Calculated properties

compound & space group & theory & remark & result \\
\hline
Ba$_{2}$Au$_{2}$Ge & #12 & DFT (r2SCAN) & - & Au–Ge nearest-neighbor distance 2.57 angstrom; Ba–Au nearest-neighbor distance 3.34 angstrom \\
Fe6Ga2N & Fm-3m & hybrid DFT (HSE06) & doubtful & lowest ω$_{opt}$(Γ) (< 0 if imaginary) -442.1 cm^-1 \\
RhSbAs & #14 & r²SCAN shifted to the HSE06 gap & - & calculated E$_{onset}$ − E$_{g}$ 0.19 eV; threshold energy for direct absorption of 10 per micrometer 1.21 eV; direct contribution to the absorption coefficient at 589 nm 32 per μm; ideal solar cell efficiency for a 0.5 μm thick absorber with direct absorption only 16.3 % \\
BaPdInSn & #160 & TM & doubtful: it includes the strain energy of another functional's geometry & formation enthalpy -0.60 eV per atom \\